Calculated properties

At the r2SCAN+U level, FeBi₃Ba₄O₁₂ (Im-3m) shows a saturation magnetisation μ_0M_s of 0.16 T and a spin polarization P at the Fermi energy of -23 %.
According to r²SCAN, Al₄Y₅ (C2/m) has a saturation magnetisation μ_0M_s of 0.064 T and a spin polarization P at the Fermi energy of 24 %.
According to r2SCAN+rVV10, C18H34CoN4O14 (P-1) has a saturation magnetisation μ_0M_s of 0.057 T.
At the r2SCAN+U level, Pu₃CeBa₄O₁₂ (Cm) shows a saturation magnetisation μ_0M_s of 0.41 T.
At the r²SCAN level, Na2PbPuF8 (Pmmm) shows a saturation magnetisation μ_0M_s of 0.26 T.
According to r²SCAN, KGeF6 (R-3m) has a saturation magnetisation μ_0M_s of 0.10 T and a spin polarization P at the Fermi energy of -100 %.
At the r2SCAN+U level, CrSc₂F₈ (C2/m) shows a saturation magnetisation μ_0M_s of 0.33 T.
According to r2SCAN+U, NpTl₂CsI₈ (P-1) has a saturation magnetisation μ_0M_s of 0.065 T and a spin polarization P at the Fermi energy of 9 %.
According to r2SCAN+U, CuMg30FeO32 (P4/mmm) has a saturation magnetisation μ_0M_s of 0.098 T.
At the r2SCAN+U level, UAcSr₂O₆ (P2₁/c) shows a saturation magnetisation μ_0M_s of 0.069 T.
At the r2SCAN+rVV10 level, Am₃SbTe₂ (Immm) shows a saturation magnetisation μ_0M_s of 1.19 T and a spin polarization P at the Fermi energy of 100 %.
According to r²SCAN, CrPa8S17 (C2/m) has a saturation magnetisation μ_0M_s of 0.24 T and a spin polarization P at the Fermi energy of 100 %.
At the r2SCAN+rVV10 level, C12H12GdNaO12 (C2221) shows a saturation magnetisation μ_0M_s of 0.21 T.
According to r²SCAN, potassium barium hexanitrocuprate(II) (K₂BaCu(NO₂)₆) (Fmmm) has a saturation magnetisation μ_0M_s of 0.037 T.
At the r2SCAN+rVV10 level, Hg₂RbF₈ (C2/m) shows a saturation magnetisation μ_0M_s of 0.057 T and a spin polarization P at the Fermi energy of 100 %.
According to r²SCAN, YZr3Zn8 (P3m1) has a saturation magnetisation μ_0M_s of 0.26 T and a spin polarization P at the Fermi energy of 5 %.